MACE-MPA-0 (machine-learned potential) run on Cu₇Ag₂ (C2/m) finished: cell volume = 241.8 Å³, number of formula units Z = 2
SevenNet-l3i5 (machine-learned potential) run on Ti₄HfC₅ (R-3m) finished: cell volume (hexagonal axes) = 320.4 Å³, number of formula units Z = 3
SevenNet-0 (machine-learned potential) run on La5Bi3 (P63/mcm) finished: cell volume = 553.4 Å³, number of atoms in the cell = 16
rVV10 run on PtZrS₃Te (P3m1) finished: cell volume = 139.4 Å³, number of formula units Z = 1
DFT (LDA) run on Au (Fm-3m) finished: cell volume (4 atoms) = 66.08 Å³
DFT-PBE run on Fe₂VTi₃P₃ (Amm2) finished: cell volume (18 atoms) = 228.2 Å³
DFT-r2SCAN run on Pt₄Pd₂Si₃ (C2/m) finished: cell volume (18 atoms) = 277.4 Å³
PET-OMAD-S (machine-learned potential) run on Hf3AlN (Cmcm) finished: cell volume = 327.4 Å³, number of formula units Z = 4
DFT-PBEsol run on ScNbH2 (Pmmm) finished: cell volume (Z = 1) = 45.19 Å³
DFT-PBE run on C14 Mn₂Zr finished: cell volume = 172.4 Å³, number of atoms in the cell = 12
Stillinger-Weber (force field) run on Cd₂SSe (Cm) finished: cell volume = 419.7 Å³, number of formula units Z = 4
DFT-r2SCAN run on Be₃Pd₂Os₂ (I4/mmm) finished: cell volume (14 atoms) = 160.6 Å³, volume per atom = 11.47 Å³
DFT-r2SCAN run on SrAs₂O₆ (P-31m) finished: cell volume (9 atoms) = 112.2 Å³
MACE-MPA-0 (machine-learned potential) run on WTa₂ (P4/mmm) finished: cell volume (Z = 2) = 105.1 Å³, volume per atom = 17.51 Å³
Stillinger-Weber (force field) run on Hg6S5Te (P3m1) finished: cell volume (Z = 1) = 315.7 Å³
r2SCAN+rVV10 run on HfCe₃K₄Se₈ (R-3m) finished: cell volume (hexagonal axes, 48 atoms) = 1416 Å³, volume per atom = 29.49 Å³